When Y2MgTe4 (space group R-3m) is calculated with G0W0 from r2SCAN (with r2SCAN's spin-orbit coupling added), the theoretical least direct gap by G0W0 with spin-orbit coupling is 2.84 eV and the theoretical excess of the least direct gap over the band gap by G0W0 with spin-orbit coupling is 0.77 eV.
We ran G0W0 from r2SCAN (with r2SCAN's spin-orbit coupling added) on orthorhombic KLi2As (space group Pmmn) and found that its theoretical least direct gap by G0W0 with spin-orbit coupling is 1.90 eV and its theoretical excess of the least direct gap over the band gap by G0W0 with spin-orbit coupling is 0.00 eV.
When rhombohedral Rb2TiTeO6 (space group R3) is calculated with G0W0 from r2SCAN (with r2SCAN's spin-orbit coupling added), the theoretical least direct gap by G0W0 with spin-orbit coupling is 4.73 eV and the theoretical excess of the least direct gap over the band gap by G0W0 with spin-orbit coupling is 0.00 eV.
When triclinic TlNbI3Br2Cl (space group P1) is calculated with G0W0 from r2SCAN (with r2SCAN's spin-orbit coupling added), the theoretical least direct gap by G0W0 with spin-orbit coupling is 1.68 eV and the theoretical excess of the least direct gap over the band gap by G0W0 with spin-orbit coupling is 0.00 eV.
When AuSiP (space group R3m) is calculated with G0W0 from r2SCAN (with r2SCAN's spin-orbit coupling added), the theoretical least direct gap by G0W0 with spin-orbit coupling is 1.47 eV and the theoretical excess of the least direct gap over the band gap by G0W0 with spin-orbit coupling is 0.10 eV.
When orthorhombic CsAg2VSe3S (space group Ama2) is calculated with G0W0 from r2SCAN (with r2SCAN's spin-orbit coupling added), the theoretical least direct gap by G0W0 with spin-orbit coupling is 2.05 eV and the theoretical excess of the least direct gap over the band gap by G0W0 with spin-orbit coupling is 0.06 eV.
We ran G0W0 from r2SCAN (with r2SCAN's spin-orbit coupling added) on triclinic LiGa(PO4)F (space group P-1) and found that its theoretical least direct gap by G0W0 with spin-orbit coupling is 8.36 eV and its theoretical excess of the least direct gap over the band gap by G0W0 with spin-orbit coupling is 0.00 eV.
We ran G0W0 from r2SCAN (with r2SCAN's spin-orbit coupling added) on rhombohedral GaAl3O6 (space group R3) and found that its theoretical least direct gap by G0W0 with spin-orbit coupling is 8.21 eV and its theoretical excess of the least direct gap over the band gap by G0W0 with spin-orbit coupling is 0.09 eV.